- La3Au4Sn2 (010) in C2/m, #12, 4.7-Å-thick slab: PET-OMat-S (machine-learned potential) surface energy per unit area 0.85 J m-2
- Y3PtAl3Ge2 (10-10) in P-62m, #189, 18.0-Å-thick slab: HSE06 vacuum work function 2.92 eV
- Ag4CdGe2S7 in Cc, #9: derived from a search for surface states (r²SCAN+rVV10) (remark: may differ on a face or cut of like energy; a learned potential puts a cut that couldn't be used 0.13 J/m² lower) surface-to-bulk band gap ratio (semilocal DFT) 0.00 %
- ScPdAl in Pnma, #62: r2SCAN perceptual lightness L* 80, CIE 1976 a* coordinate -1, b* (CIELAB color) 6, colour coordinate C* (CIELAB) 7